Within hybrid DFT (HSE06), the (C<sub>Al</sub>–Cl<sub>O</sub>) defect complex in alpha-alumina (remark: C_Al–Cl_O(-3) has rearranged away from the named sites; C_Al–Cl_O can rearrange into a lower defect; the host may rearrange around C_Al(-3)) is found to have a pair binding energy for C<sub>Al</sub>′′′ + Cl<sub>O</sub><sup>•</sup> + e⁻ ⇌ (C<sub>Al</sub>-Cl<sub>O</sub>)′′′ (energy released on pairing) of 5.02 eV.
The (Zr<sub>Y</sub>–H<sub>i</sub>) defect complex in C-type yttrium oxide was studied in hybrid DFT (HSE06), where its pair binding energy for Fermi level at the host's own trapped hole's level (energy released on pairing) equals -0.26 eV, its pair binding energy for Fermi energy at mid-gap (energy released on pairing) equals -0.26 eV, its pair binding energy for Fermi energy at the conduction band edge (energy released on pairing) equals -0.05 eV and its pair binding energy for neutral defects (energy released on pairing) equals 3.62 eV.
The (F<sub>O</sub>–Sr<sub>Zr</sub>) defect complex in monoclinic zirconia in #14 was studied in PBE0 (remark: the host may rearrange around F_O–Sr_Zr(+1); the host may rearrange around Sr_Zr(0)), where its pair binding energy for F<sub>O</sub><sup>•</sup> + Sr<sub>Zr</sub><sup>×</sup> ⇌ (F<sub>O</sub>-Sr<sub>Zr</sub>)<sup>•</sup> (energy released on pairing) equals 0.50 eV.
Within PBE0, the (La<sub>Ca</sub>–F<sub>i</sub>) defect complex in fluorite calcium fluoride (remark: the host may rearrange around La_Ca–F_i(-1)) is found to have a pair binding energy for La<sub>Ca</sub><sup>×</sup> + F<sub>i</sub>′ ⇌ (La<sub>Ca</sub>-F<sub>i</sub>)′ (energy released on pairing) of 0.44 eV.
Within PBE0, Al on Hf's site next to Al on Hf's site in HfO2 in Pca21 is found to have a pair binding energy for Al<sub>Hf</sub>′ + Al<sub>Hf</sub>′ ⇌ (Al<sub>Hf</sub>-Al<sub>Hf</sub>)′′ (energy released on pairing) of 0.14 eV.
Within hybrid DFT (HSE06), the (Mg<sub>C</sub>–Si<sub>C</sub>) defect complex in diamond (carbon) is found to have a pair binding energy for Mg<sub>C</sub><sup>•</sup> + Si<sub>C</sub><sup>×</sup> ⇌ (Mg<sub>C</sub>-Si<sub>C</sub>)<sup>•</sup> (energy released on pairing) of 1.24 eV, a pair binding energy for Mg<sub>C</sub><sup>×</sup> + Si<sub>C</sub><sup>×</sup> ⇌ (Mg<sub>C</sub>-Si<sub>C</sub>)<sup>×</sup> (energy released on pairing) of 2.41 eV, a pair binding energy for Mg<sub>C</sub>′ + Si<sub>C</sub><sup>×</sup> ⇌ (Mg<sub>C</sub>-Si<sub>C</sub>)′ (energy released on pairing) of 0.25 eV and a pair binding energy for Mg<sub>C</sub>′′ + Si<sub>C</sub><sup>×</sup> ⇌ (Mg<sub>C</sub>-Si<sub>C</sub>)′′ (energy released on pairing) of -1.62 eV.
Within hybrid DFT (HSE06), the (Fe<sub>Ga</sub>–Va<sub>N</sub>) defect complex in wurtzite gallium nitride is found to have a pair binding energy for Fe<sub>Ga</sub><sup>×</sup> + Va<sub>N</sub><sup>•••</sup> ⇌ (Fe<sub>Ga</sub>-Va<sub>N</sub>)<sup>•••</sup> (energy released on pairing) of 0.11 eV, a pair binding energy for Fe<sub>Ga</sub><sup>×</sup> + Va<sub>N</sub><sup>••</sup> ⇌ (Fe<sub>Ga</sub>-Va<sub>N</sub>)<sup>••</sup> (energy released on pairing) of 0.43 eV, a pair binding energy for Fe<sub>Ga</sub><sup>×</sup> + Va<sub>N</sub><sup>•</sup> ⇌ (Fe<sub>Ga</sub>-Va<sub>N</sub>)<sup>•</sup> (energy released on pairing) of 0.10 eV, a pair binding energy for Fe<sub>Ga</sub>′ + Va<sub>N</sub><sup>•</sup> ⇌ (Fe<sub>Ga</sub>-Va<sub>N</sub>)<sup>×</sup> (energy released on pairing) of 1.31 eV and a pair binding energy for Fe<sub>Ga</sub>′ + Va<sub>N</sub><sup>×</sup> ⇌ (Fe<sub>Ga</sub>-Va<sub>N</sub>)′ (energy released on pairing) of 1.77 eV.
The (N<sub>P</sub>–H<sub>i</sub>) defect complex in 3C-gallium phosphide was studied in hybrid DFT (HSE06), where its pair binding energy for N<sub>P</sub><sup>×</sup> + H<sub>i</sub><sup>•</sup> ⇌ (N<sub>P</sub>-H<sub>i</sub>)<sup>•</sup> (energy released on pairing) equals 1.14 eV, its pair binding energy for N<sub>P</sub><sup>×</sup> + H<sub>i</sub><sup>×</sup> ⇌ (N<sub>P</sub>-H<sub>i</sub>)<sup>×</sup> (energy released on pairing) equals 1.42 eV and its pair binding energy for N<sub>P</sub><sup>×</sup> + H<sub>i</sub>′ ⇌ (N<sub>P</sub>-H<sub>i</sub>)′ (energy released on pairing) equals 0.55 eV.
The (B<sub>Si</sub>–Si<sub>N</sub>) defect complex in beta-silicon nitride was studied in hybrid DFT (HSE06) (remark: B_Si–Si_N(0) can rearrange into a lower defect; B_Si–Si_N can rearrange into a lower defect), where its pair binding energy for B<sub>Si</sub>′ + Si<sub>N</sub><sup>•</sup> ⇌ (B<sub>Si</sub>-Si<sub>N</sub>)<sup>×</sup> (energy released on pairing) equals 1.72 eV.
Within hybrid DFT (HSE06), the (C<sub>O</sub>–Mg<sub>Ga</sub>) defect complex in β-gallium oxide in #12 (remark: C_O–Mg_Ga(+5) has rearranged away from the named sites; C_O–Mg_Ga(+5) may not be converged; the host may rearrange around C_O–Mg_Ga(+5); C_O(+5) may not be converged) is found to have a pair binding energy for C<sub>O</sub><sup>•••••</sup> + Mg<sub>Ga</sub><sup>×</sup> ⇌ (C<sub>O</sub>-Mg<sub>Ga</sub>)<sup>•••••</sup> (energy released on pairing) of 3.95 eV.
Within DFT (r2SCAN), B on Al's site next to C on N's site in wurtzite AlN in P63mc is found to have a pair binding energy for B<sub>Al</sub><sup>•</sup> + C<sub>N</sub><sup>•</sup> ⇌ (B<sub>Al</sub>-C<sub>N</sub>)<sup>••</sup> (energy released on pairing) of 1.47 eV, a pair binding energy for B<sub>Al</sub><sup>×</sup> + C<sub>N</sub><sup>×</sup> ⇌ (B<sub>Al</sub>-C<sub>N</sub>)<sup>×</sup> (energy released on pairing) of 0.79 eV and a pair binding energy for B<sub>Al</sub><sup>×</sup> + C<sub>N</sub>′ ⇌ (B<sub>Al</sub>-C<sub>N</sub>)′ (energy released on pairing) of 0.50 eV.
Mg on Hf's site next to a vacancy of O in HfZrO4 in Pc (an ordered alloy) was studied in DFT (r2SCAN) (remark: the host may rearrange around Mg_Hf–v_O(+2); a lower state of Mg_Hf–v_O(+2) may be missing; the host may rearrange around Mg_Hf(0)), where its pair binding energy for Mg<sub>Hf</sub><sup>×</sup> + Va<sub>O</sub><sup>••</sup> ⇌ (Mg<sub>Hf</sub>-Va<sub>O</sub>)<sup>••</sup> (energy released on pairing) equals 1.37 eV.